Task: estimate the r2SCAN+rVV10 result for NaYZnCl6 (P-31c).
Answer: electron effective mass in the ab plane 1.2 mₑ and effective mass of electrons along the crystallographic c axis 3.8 mₑ